First-principles data

- Ag2ZnSn [P4/mmm]: r²SCAN states at Fermi level with spin-orbit coupling 0.32 per eV per atom
- NaTlZrBr₆ [P3̄1c]: r²SCAN+rVV10 energy above hull 37 meV/atom, cohesive energy 3.53 eV/atom, density 4.34 g/cm³, formation energy with spin-orbit coupling -1.466 eV/atom
- KSrBe₂(BO₃)₂F [P6₃/m], at a temperature of 300 K: r²SCAN lattice thermal conductivity 2.4 W/(m K), isotopically pure lattice thermal conductivity 2.4 W/(m K), lattice thermal conductivity in 100 nm grains 2.3 W/(m K), lattice thermal diffusivity 1.1 mm²/s, isochoric heat capacity 2.29 MJ/(m³ K), heat capacity weighted anharmonic linewidth percent of frequency 3.9
- MgIn₂HfO₆ [R3]: LDA (remark: doubtful: it includes the strain energy of another functional's geometry) formation energy -2.7 eV per atom
- YAl3N4 [Cm]: r²SCAN (remark: signs depend on the cell's orientation) second-harmonic coefficient (d32) 11.1 pm/V, second-harmonic coefficient (d13) 3.40 pm/V, second-harmonic coefficient (d31) -3.21 pm/V, second-harmonic coefficient (d12) 1.79 pm/V, second-harmonic coefficient (d33) 0.19 pm/V, second-harmonic coefficient (d11) 0.00 pm/V
- Ba2AlTe4 [P21/m], electrons: r²SCAN with spin–orbit coupling (remark: The undoped crystal's own electrons and holes change the coefficient by 10 μV/K or more up to 10²¹ per cm³ at 300 K, up to 10²¹ at 600 K and up to 10²¹ at 900 K, and the second set's often at heavier doping and lower temperature too. Those values, of which some even have their sign reversed, hang on the overlap, and on giving electrons and holes the same relaxation time. r2SCAN can close a real gap. HSE06 gives these bands no gap) Seebeck coefficient at 600 K (doping 1e+18 per cm³) 0 μV/K, Seebeck coefficient at 600 K (doping 1e+19 per cm³) 0 μV/K, Seebeck coefficient at 600 K (doping 1e+20 per cm³) 1 μV/K, Seebeck coefficient at 600 K (doping 1e+21 per cm³) 4 μV/K
- K2Zr(BO3)2 [R-3m], Al on Zr's site: r²SCAN with HSE06 band edges (remark: further charges may be stable) emission width at 300 K (electron capture at charge 0) 0.83 eV
- InAlAsSb [Pmmn], (100) facet, 17.5 Å thin film: PBEsol (remark: doubtful) density of states within about 0.2 eV of the Fermi level 0.362 states/eV per atom
- Ca3PdGa3Sn2 [P-62m]: r²SCAN volume 23 Å³ per atom
- Co2GaSe4 [Fd-3m]: r²SCAN (remark: metallic, and in good metals electrons carry most of the heat) bulk over shear modulus 2.29, longitudinal sound speed 4.74 km/s, transverse sound speed 2.49 km/s, mean sound speed 2.78 km/s, Debye temperature 311 K, minimum lattice thermal conductivity 0.76 W/(m K)
- fluorite-type mercuric fluoride (111)/hexagonal molybdenum diselenide (0001) heterostructure: r²SCAN+rVV10 with HSE06 band edges valence offset (film less substrate) -2.28 eV, conduction offset (film less substrate) -1.20 eV
- SrAlO(BO₃) [Pccn]: HSE06 computed band gap 6.5 eV
- Mg₂TaVO₆ [P2₁/m]: r²SCAN+U mean Bader charge (Mg) 1.77 e, mean Bader charge (Ta) 2.99 e, mean Bader charge (V) 1.97 e, mean Bader charge (O) -1.42 e
- SrCu₂O₄ [I4₁/a], Cuᵢ, host decomposition products as atomic reservoirs: r²SCAN with HSE06 band edges (remark: further charges may be stable) formation energy with Fermi level in mid gap 1.85 eV
- CaCrO(PO4) [C2/c], at 300 K: r²SCAN+U lattice thermal conductivity 3.9 W/(m K), isotopically pure lattice thermal conductivity 3.9 W/(m K), lattice thermal conductivity in 100 nm grains 3.1 W/(m K), lattice thermal diffusivity 1.6 mm²/s, isochoric heat capacity 2.50 MJ/(m³ K), heat capacity weighted anharmonic linewidth percent of frequency 3.2
- CdI [R3m], bands: hse06, direction: fastest, kelvin: 300, field: 100, length: 50: ensemble Monte Carlo (on r²SCAN's valleys corrected by HSE06) mean velocity of electrons over their first 50 nm at 100 kV/cm 1.06 10⁷ cm/s, electron mobility along the field by Monte Carlo 210 cm²/(V s)